DFT results

At the r²SCAN+rVV10 level, NpRb2Se6U (Fm-3m) shows a mean electron effective mass of 8.00 m_e.
According to r²SCAN+rVV10, FFrI2 (P4/mmm) has a mean electron effective mass of 0.33 m_e.
At the N12 level, In3Ga2P4Sb (Cm) shows a mean electron effective mass of 0.07 m_e.
According to DFT-r2SCAN, Sc2TeO6 (P321) has a mean electron effective mass of 0.98 m_e.
At the r²SCAN+rVV10 level, C18H42N4O4 (P-1) shows a mean electron effective mass of 2.90 m_e.
According to r²SCAN+rVV10, Cl5PuTl (C2/c) has a mean electron effective mass of 25.00 m_e.
At the r²SCAN+rVV10 level, Ba2Br5Cs (P21/c) shows a mean electron effective mass of 0.75 m_e.
According to r²SCAN+rVV10, AgBeCl3 (P21/c) has a mean electron effective mass of 0.50 m_e.
According to DFT-r2SCAN, CN4Si2 (Aea2) (uniaxial strain ε = +1% along [010]) has a mean electron effective mass of 0.97 m_e.
According to r²SCAN+U+rVV10, CoPtCl6 (C2/c) has a mean electron effective mass of 4.90 m_e.
According to DFT-r2SCAN, Cu3F12K2Li (C2) has a mean electron effective mass of 15.00 m_e.
According to DFT (LDA), Mo4SeTe7 (P3m1) (-2.4% (0001) biaxial strain) has a mean electron effective mass of 0.41 m_e.